Calculated properties

Cd4SeTe3 (P3m1); Stillinger-Weber (force field); unit-cell volume: 258.6 Å³; number of formula units Z: 1
La4Si2PO8Cl (P21/m); r2SCAN+rVV10; unit cell volume: 510.4 Å³; number of formula units Z: 2; volume per atom: 15.95 Å³
NiCd2Zn3O6 (R3); HISS; unit cell volume (hexagonal axes, 36 atoms): 468.0 Å³; volume per atom: 13.00 Å³
La2TiAu4O2 (Cmcm); DFT-r2SCAN; unit cell volume: 723.2 Å³; number of atoms in the cell: 36
Ti2N2S (P-3m1); DFT-PBEsol; cell volume (Z = 1): 59.17 Å³
CoNi3Pt2 (P3m1); MACE-MPA-0 (machine-learned potential); unit cell volume: 77.62 Å³; number of formula units Z: 1
Zn2Ge2P3Sb (C2); PET-OMAD-S (machine-learned potential); cell volume (16 atoms): 343.9 Å³; volume per atom: 21.49 Å³
zinc-blende AlP (F-43m); PBEsol+D3(BJ); unit cell volume: 160.5 Å³; number of atoms in the cell: 8